First-principles data

## orthorhombic Ag1 Pd1 S4 Sn1 in No. 74
DFT-r2SCAN results
principal EFG component Vzz at the Ag site: -3.32 ×10²¹ V/m²
Ag-site field-gradient asymmetry parameter: 0.90
principal EFG component Vzz at the Sn site: -7.42 ×10²¹ V/m²
Sn-site field-gradient asymmetry parameter: 0.15

## tetragonal Ga1 Sr1 Y1 in No. 129
DFT-PBEsol results
frequency of the lowest Γ-point optical mode (negative values denote imaginary frequencies): 65.26 cm-1

## monoclinic As1 Mg2 P3 Sn2 in No. 5
r2SCAN+rVV10 results
energy separation ΔE to the next valence band: 0.04 eV

## 2H-molybdenum disulphide, at 600 K
r2SCAN+rVV10 results
size of cubic forces relative to harmonic forces in per cent for classical thermal motion: 16
percentage contribution of four-phonon processes to the scattering of heat-carrying phonons: 5
coherence contribution to lattice thermal conductivity in percent: 0.00

## trigonal Ce1 Cl2 Ge1 La1 in No. 156
r2SCAN+rVV10 shifted to the HSE06 gap results
computed onset–gap separation (E_onset − E_gap): 0.42 eV
lowest photon energy with direct absorption coefficient α_dir ≥ 10 μm⁻¹: 1.35 eV
optical absorption coefficient for vertical transitions at a wavelength of 589 nm: 29 per μm
η_max of an ideal 0.5 μm thick solar cell (direct transitions only): 19.9 %

## tetragonal As4 Cu1 Sn2 Zn1 in No. 82
r2SCAN+rVV10 results
avg. Im ε_inter for λ from 800 to 2500 nm: 6.2

## rhombohedral F6 In1 Rh1 in No. 148, at 600 K
DFT-r2SCAN results
a-axis lattice thermal conductivity: 3.4 W/(m K)
κ_lat (b axis): 3.4 W/(m K)
c-axis lattice thermal conductivity: 5.0 W/(m K)

## trigonal Ce1 Mg2 P2 in No. 164
DFT-r2SCAN results
principal EFG component Vzz at the Mg site: 0.05 ×10²¹ V/m²
Mg-site field-gradient asymmetry parameter: 0.24
absolute value of the nuclear quadrupole coupling constant of magnesium: 0.224 MHz
highest Mg NQR frequency: 0.067 MHz
principal EFG component Vzz at the P site: -0.09 ×10²¹ V/m²
P-site field-gradient asymmetry parameter: 0.00

## orthorhombic Ca3 Mg1 Te4 in No. 65
r2SCAN+rVV10 results
nearest-neighbour Mg–Te distance: 3.04 Å
nearest-neighbour Ca–Te distance: 3.12 Å

## rutile MoO2 in P42/mnm
r2SCAN+U results
remark: may be too low, without LO-TO splitting
max. phonon frequency: 616 cm-1

## Ca5SeS4 in C2/m, holes
HSE06 + spin-orbit coupling results
S at carrier concentration 1e+18 cm⁻³ and T = 300 K: 464 μV K⁻¹
S at carrier concentration 1e+19 cm⁻³ and T = 300 K: 274 μV K⁻¹
S at carrier concentration 1e+20 cm⁻³ and T = 300 K: 127 μV K⁻¹
S at carrier concentration 1e+21 cm⁻³ and T = 300 K: 48 μV K⁻¹

## Ba2InUO6 in I4/m
DFT-HSE06 results
computed band gap Eg: 3.92 eV

## TiAl₃(001)/Ag(100) junction
r2SCAN+rVV10 results
work of interfacial separation: 2.62 J m⁻²
shortest interfacial contact distance: 2.63 Å
Φ(TiAl₃) − Φ(Ag): -0.01 eV

## SnICl in Pnma, electrons
HSE06 + spin-orbit coupling results
S at carrier concentration 1e+18 cm⁻³ and T = 900 K: -668 μV K⁻¹
S at carrier concentration 1e+19 cm⁻³ and T = 900 K: -470 μV K⁻¹
S at carrier concentration 1e+20 cm⁻³ and T = 900 K: -276 μV K⁻¹
S at carrier concentration 1e+21 cm⁻³ and T = 900 K: -110 μV K⁻¹

## MgAg4Sb in C2/m
DFT-r2SCAN results
Ag 4d partial density of states at the Fermi level per eV per Ag atom: 0.031
Sb 5s partial density of states at the Fermi level per eV per Sb atom: 0.054
Sb 5p partial density of states at the Fermi level per eV per Sb atom: 0.35

## trigonal K1 Na1 Sb2 Zn2 in No. 164
PET-OMat-S (machine-learned potential) results
Hill-averaged shear modulus GH: 18.33 GPa
VRH Young's modulus: 44.15 GPa
elastic modulus C11: 87.19 GPa
elastic modulus C12: 23.95 GPa
elastic modulus C13: 4.95 GPa
elastic modulus C33: 26.26 GPa

## MgGaBr3 in Pnma
r2SCAN+rVV10 results
convex hull distance ΔE_hull: 54 meV atom⁻¹
E_coh per atom: 3.08 eV per atom
crystallographic density Dx: 4.06 g/cm3

## Mg3In8 in C2/m
DFT-r2SCAN results
average volume per atom: 24.2 Å³/atom

## tetragonal Ag2 B1 Pt2 in No. 127, face: (0 0 1)
DFT-r2SCAN results
area-averaged γ of the equilibrium crystal shape (ECS): 1.45 J m⁻²
percentage area of the main crystallographic form in the equilibrium habit: 35 %
flatness of the crystal's equilibrium form: 1.45
particle elongation (Gibbs–Wulff construction): 1
ECS sphericity: 0.94
formation energy ΔEf for a 5 nm crystallite: -0.013 eV per atom

## orthorhombic Ba2 Mn1 O6 Ta1 in No. 62
r2SCAN+U shifted to the HSE06 gap results
refractive index extrapolated to infinite wavelength: 2.18
clamped-ion dielectric permittivity ε(∞): 4.75
index of refraction at 589 nm: 2.28
long-wavelength birefringence: 0.027
589 nm birefringence: 0.042
Abbe coefficient: 11

## tetragonal Au1 Ir4 La2 Sb3 in No. 115
DFT-r2SCAN results
DOS at the Fermi level: 0.31 per eV per atom

## hexagonal manganese antimonide
DFT-r2SCAN results
C_abs/V of a small sphere in water (400–700 nm): 22 μm²/μm³
C_abs/V of a small sphere in water (700–1350 nm): 5.9 μm²/μm³

## rhombohedral ordered Mg₀.₅Hg₀.₅Te in No. 160, p-type carriers
HSE06 + spin-orbit coupling results
peak thermoelectric power factor per relaxation time at 300 K: 5.3 ×10¹⁰ W/(m K² s)
peak thermoelectric power factor per relaxation time at 600 K: 15 ×10¹⁰ W/(m K² s)
peak thermoelectric power factor per relaxation time at 900 K: 26 ×10¹⁰ W/(m K² s)

## trigonal Bi2 Li3 Y1 in No. 164
HSE06 + spin-orbit coupling results
intrinsic thermopower at 300 K with a scattering rate proportional to the density of states: 43 μV K⁻¹
intrinsic thermopower at 600 K with a scattering rate proportional to the density of states: 70 μV K⁻¹
intrinsic thermopower at 900 K with a scattering rate proportional to the density of states: 68 μV K⁻¹

## amorphous SiO₂–B₂O₃–Na₂O (66.7 mol% SiO₂, 16.7 mol% B₂O₃, 16.7 mol% Na₂O)
r2SCAN+rVV10 results
remark: a learned potential made the glass; the cells have voids
electronic contribution to the dielectric constant: 2.17
zero-frequency dielectric constant: 5.11

## cubic Ga1 Mn2 V1 in No. 225
DFT-r2SCAN results
average net Bader charge per Mn atom: 0.01 e
average net Bader charge per V atom: 0.57 e
average net Bader charge per Ga atom: -0.59 e

## RuPd3Ge2Si2 in P4mm, +1.5% biaxial strain in the (001) plane
DFT-r2SCAN results
average volume per atom: 14.9 Å³/atom

## tetragonal Mg1 Nb1 Ru2 in No. 123
DFT-r2SCAN results
crystallographic density Dx: 8.63 g/cm3
energy above the lowest-energy combination of other phases: -12 meV atom⁻¹
E_coh per atom: 5.50 eV per atom
N(EF): 0.44 per eV per atom

## monoclinic Cr1 O6 V2 in No. 7
r2SCAN+U shifted to the HSE06 gap results
refractive index extrapolated to infinite wavelength: 2.79
clamped-ion dielectric permittivity ε(∞): 7.76
index of refraction at 589 nm: 3.60
long-wavelength birefringence: 0.303
589 nm birefringence: 0.842
lowest photon energy with direct absorption coefficient α_dir ≥ 1 μm⁻¹: 2.04 eV

## MgCd2ZnSe4 in Pm, neutral Zn vacancy, 32-atom cell, from the pure elements
r2SCAN+D3(BJ) results
energy of formation: 4.01 eV

## tetragonal Ba1 Ga2 Ru1 Zn1 in No. 123
DFT-r2SCAN results
average net Bader charge per Ba atom: 1.23 e
average net Bader charge per Ru atom: -1.06 e
average net Bader charge per Zn atom: -0.06 e
average net Bader charge per Ga atom: -0.06 e

## HgSiN2 in Pna21
DFT-r2SCAN results
E_form: -0.34 eV per atom